According to r2SCAN, the sodium lithium chloride NaLiCl2 (#123) has a unit-cell volume of 78.76 Å³ and a number of atoms in the cell of 4.
According to PBEsol, the francium cesium potassium bromide Fr2CsK3Br6 (#12) has a unit-cell volume (24 atoms) of 992.8 Å³.
According to PBEsol, Sc2TiIrPt2 (P4mm) has a unit-cell volume of 98.04 Å³, a number of formula units Z of 1 and a volume per atom of 16.34 Å³.
At the r2SCAN level, Al5As4Sb (#82) shows a unit-cell volume of 481.5 Å³ and a number of formula units Z of 2.
At the r2SCAN+U level, the lithium iron indium oxide Li2FeInO4 (#119) shows a unit-cell volume of 159.8 Å³, a number of formula units Z of 2 and a volume per atom of 9.990 Å³.
According to SevenNet-0 (machine-learned potential), the silver bismuth niobium oxide AgBiNb4O12 (#2) has a unit-cell volume (Z = 1) of 336.5 Å³ and a volume per atom of 18.70 Å³.
According to LDA, CoCu2Al4 intermetallic (#12) has a unit-cell volume (Z = 2) of 179.2 Å³.
According to r2SCAN+rVV10, Cs2Mg3HfSe6 (P21/c) has a unit-cell volume (Z = 2) of 691.9 Å³.
At the HSE06 level, the cesium rubidium sodium arsenide CsRb3Na2As2 (#156) shows a unit-cell volume of 302.2 Å³ and a number of formula units Z of 1.
At the r2SCAN level, CuCd2InS4 (I-42m) shows a unit-cell volume (16 atoms) of 370.9 Å³.
At the PBEsol level, TiNbC2 (R-3m) shows a unit-cell volume (hexagonal axes) of 125.6 Å³ and a number of formula units Z of 3.
According to HISS+SOC, RbAu2PTe4 (I222) has a unit-cell volume (16 atoms) of 577.8 Å³.
At the r2SCAN level, Au (Im-3m) shows a unit-cell volume (2 atoms) of 35.20 Å³.
At the r2SCAN+rVV10 level, Y2PCl2 (#164) shows a unit-cell volume of 123.7 Å³ and a number of formula units Z of 1.
At the HSE06 level, the magnesium aluminum oxide Mg7Al22O40 (#8) shows a unit-cell volume of 1293 Å³ and a number of atoms in the cell of 138.
According to r2SCAN, Al2Ga3P3Sb2 (#160) has a unit-cell volume (hexagonal axes) of 710.2 Å³, a number of atoms in the cell of 30 and a volume per atom of 23.67 Å³.